Crystal  Space group  Method  Remark  Result
HgPbF6  R-3  r2SCAN+rVV10  -  total magnetic moment per formula unit 0.00 μB
VSrF6  Fm-3m  PBEsol  -  total spin moment 1.00 μB per formula unit
Zr8O2N  P-3m1  r2SCAN+rVV10  -  net moment per formula unit 0.00 μB
GaTaMn2  P4/mmm  r2SCAN  -  magnetic moment 0.00 μB per formula unit
PdMg2AcSi  I4/mmm  r2SCAN  -  net moment per formula unit 0.00 μB
AgCoZr4  P4/mmm  HSE06  other calculations of this phase find no net moment  magnetic moment 1.22 μB/formula unit
Pt3Cr  Pmmn  TM  not the ground state  total magnetic moment 2.19 μB per formula unit
Nb4SiSb2  I4/mcm  r2SCAN+rVV10  -  net moment per formula unit 0.00 μB
TiZrAs  I4/mmm  r2SCAN  -  total spin moment per formula unit 0.00 μB
cubic perovskite caesium magnesium chloride  -  r2SCAN+rVV10  -  net magnetic moment 0.00 μB/formula unit
VCrIr3Ni3  P-6m2  optB88-vdW  another spin order may be lower  magnetic moment 1.24 μB per formula unit
Ga3Te3I2Br  P31m  r2SCAN+rVV10  -  M_tot 0.00 μB per formula unit
Ti2VN3  C2/m  revTPSS  -  net magnetic moment 0.00 μB per formula unit
Ti3YO6  Ia-3  r2SCAN+U  -  total magnetic moment 0.00 μB per formula unit
Nb2VCN2  I4mm  LDA  -  magnetic moment 0.00 μB/formula unit
Ti2C (dititanium carbide)  R-3m  vdW-DF3-opt2  -  total magnetic moment per formula unit 0.00 μB